| Compound | Symmetry | Method | Remark | Result |
|---|---|---|---|---|
| RbErZnTe3 | Cmcm | r²SCAN | 4f moments left out | total magnetic moment 0.00 μB per formula unit |
| MnFePdGa | F-43m | BLYP | another spin order may be lower | total magnetic moment 4.21 μB per formula unit |
| CoB2SnO6 | R-3 | r²SCAN | - | net moment per formula unit 3.0 μB |
| Cs2PtTe3 | Cmcm | r²SCAN+rVV10 | - | total spin moment 0.00 μB/formula unit |
| Ca2CrRh3 | R-3m | PBEsol | - | total spin moment 0.00 μB per formula unit |
| W2CuSn | Pm | r²SCAN | - | M_tot 0.00 μB per formula unit |
| Ca2BiBr | R-3m | r²SCAN+rVV10 | - | M_tot 0.00 μB per formula unit |
| CsTh2I5 | Pbcm | r²SCAN+rVV10 | - | total magnetic moment 0.00 μB/formula unit |
| Hf4Fe3Pt | Pmmm | mBEEF | another spin order may be lower | magnetic moment 1.89 μB/formula unit |
| Gd2IrO5 | P2_1 | r²SCAN | - | total spin moment 0.00 μB per formula unit |
| GdHI | P-6m2 | r²SCAN | - | magnetic moment per formula unit 7.94 μB |
| Fe5Al3 | Cmmm | HSE06 | doubtful: the cells may be in different spin or electronic states, so their differences needn't come from the stated change | total spin moment per formula unit 12.58 μB |